DFT results

DFT-r2SCAN run on rubidium copper zirconium sulfide (Rb₂Cu₂ZrS₄) (space group C2/m) finished: D_calc = 4.35 g cm⁻³, ΔE vs. competing phases = 4 meV atom⁻¹, atomization energy per atom = 4.26 eV per atom
DFT-PBEsol run on cubic potassium bismuthide (space group Fm-3m) finished: D_calc = 3.467 g cm⁻³, mean nearest-neighbour distance = 3.702 Å, length of lattice vector a = 8.551 Å, Bi-site bond length averaged over the 8 nearest neighbours = 3.702 Å; vs experiment: a = 8.805 Å (BiF3 type, high-temperature phase, above 673 K); K3Bi (hexagonal, P63/mmc): density = 2.98 g/cm³ (calculated density)
DFT-r2SCAN run on lithium cobalt nitride (Li₁₁Co₂N₇) (space group P1) finished: D_calc = 2.64 g cm⁻³, ΔE vs. competing phases = 67 meV atom⁻¹, atomization energy per atom = 3.37 eV per atom
r2SCAN+rVV10 run on rubidium nickel sulfide (Rb₂Ni₃S₄) (space group Fmmm) finished: D_calc = 4.06 g cm⁻³, ΔE vs. competing phases = -79 meV atom⁻¹, atomization energy per atom = 4.07 eV per atom
DFT-r2SCAN run on zinc gallium aluminum telluride (Zn₂GaAlTe₄) (space group Ama2) finished: D_calc = 5.05 g cm⁻³, ΔE vs. competing phases = 142 meV atom⁻¹, atomization energy per atom = 2.69 eV per atom
DFT-r2SCAN run on calcium tantalum sulfide (CaTa₂S₄) (space group Pnnm) finished: D_calc = 6.35 g cm⁻³, atomization energy per atom = 5.84 eV per atom
DFT-PBE run on double perovskite NaCs₂SbCl₆ finished: D_calc = 3.14 g cm⁻³, ΔE vs. competing phases = 1 meV atom⁻¹, atomization energy per atom = 2.98 eV per atom
HSE06+D3 run on HeHg3 (space group P63/mmc) finished: D_calc = 10.84 g cm⁻³
DFT-PBE run on rubidium sodium molybdenum fluoride (Rb₂NaMoF₆) (space group Fm-3m) finished: D_calc = 3.97 g cm⁻³, ΔE vs. competing phases = -17 meV atom⁻¹, atomization energy per atom = 4.23 eV per atom; vs experiment: density = 4.13 g/cm³ (elpasolite, powder)
DFT-r2SCAN run on Cr3RhN (space group Pm-3m) finished: D_calc = 7.48 g cm⁻³, atomization energy per atom = 4.47 eV per atom, electronic DOS g(EF) = 0.736 per eV per atom
DFT-PBE run on zinc gallium fluoride (Zn₂Ga₃F₁₃) (space group R-3m) finished: D_calc = 2.28 g cm⁻³, ΔE vs. competing phases = 31 meV atom⁻¹, atomization energy per atom = 3.86 eV per atom
DFT-r2SCAN run on barium lead bismuth oxide (Ba₄PbBi₃O₁₂) (space group R-3) finished: D_calc = 7.98 g cm⁻³, ΔE vs. competing phases = 6 meV atom⁻¹, atomization energy per atom = 4.57 eV per atom, electronic DOS g(EF) = 0.10 per eV per atom